Calculated properties

At the r2SCAN level, MnFe2PtN [P4/mmm] shows an interband part of Im ε(ω) at a photon energy of 3 eV of 18 and an interband part of Im ε(ω) at a photon energy of 5 eV of 9.9. At the r2SCAN level, MgRuGe [Pnma] shows an interband part of Im ε(ω) at a photon energy of 3 eV of 14 and an interband part of Im ε(ω) at a photon energy of 5 eV of 7.8. At the r2SCAN+rVV10 level, Sn5GeSb4 [I4/mmm] shows an interband part of Im ε(ω) at a photon energy of 3 eV of 5.4 and an interband part of Im ε(ω) at a photon energy of 5 eV of 3.3. According to r2SCAN+rVV10, PtAuSe4 [C2/m] has an interband part of Im ε(ω) at a photon energy of 0.5 eV of 60, an interband part of Im ε(ω) at a photon energy of 0.75 eV of 48, an interband part of Im ε(ω) at a photon energy of 1 eV of 44, an interband part of Im ε(ω) at a photon energy of 1.25 eV of 39, an interband part of Im ε(ω) at a photon energy of 1.5 eV of 30 and an interband part of Im ε(ω) at a photon energy of 2 eV of 23. At the r2SCAN level, Ca2Ni4Ge3P [P-4m2] shows an interband part of Im ε(ω) at a photon energy of 0.5 eV of 69, an interband part of Im ε(ω) at a photon energy of 0.75 eV of 44, an interband part of Im ε(ω) at a photon energy of 1 eV of 37, an interband part of Im ε(ω) at a photon energy of 1.25 eV of 26, an interband part of Im ε(ω) at a photon energy of 1.5 eV of 15 and an interband part of Im ε(ω) at a photon energy of 2 eV of 9.7. According to r2SCAN, Y2MgFe2 [P4/mbm] has an interband part of Im ε(ω) at a photon energy of 0.5 eV of 58, an interband part of Im ε(ω) at a photon energy of 0.75 eV of 42, an interband part of Im ε(ω) at a photon energy of 1 eV of 30, an interband part of Im ε(ω) at a photon energy of 1.25 eV of 31, an interband part of Im ε(ω) at a photon energy of 1.5 eV of 28 and an interband part of Im ε(ω) at a photon energy of 2 eV of 17. At the r2SCAN level, Sc3MgCu2 [P4/mmm] shows an interband part of Im ε(ω) at a photon energy of 3 eV of 7.0 and an interband part of Im ε(ω) at a photon energy of 5 eV of 6.6. According to r2SCAN, Ti2Pd3Zn [P4mm] has an interband part of Im ε(ω) at a photon energy of 3 eV of 20 and an interband part of Im ε(ω) at a photon energy of 5 eV of 9.6. At the r2SCAN level, ScZr2P2 [P4/mbm] shows an interband part of Im ε(ω) at a photon energy of 3 eV of 15 and an interband part of Im ε(ω) at a photon energy of 5 eV of 11. At the r2SCAN level, Li2Mg3Ir2Al [P-4m2] shows an interband part of Im ε(ω) at a photon energy of 3 eV of 8.6 and an interband part of Im ε(ω) at a photon energy of 5 eV of 3.5. According to r2SCAN, MoNiGa [Imma] has an interband part of Im ε(ω) at a photon energy of 3 eV of 16 and an interband part of Im ε(ω) at a photon energy of 5 eV of 8.0. At the r2SCAN level, ZrRhIrIn [F-43m] shows an interband part of Im ε(ω) at a photon energy of 0.5 eV of 43, an interband part of Im ε(ω) at a photon energy of 0.75 eV of 30, an interband part of Im ε(ω) at a photon energy of 1 eV of 23, an interband part of Im ε(ω) at a photon energy of 1.25 eV of 13, an interband part of Im ε(ω) at a photon energy of 1.5 eV of 19 and an interband part of Im ε(ω) at a photon energy of 2 eV of 15.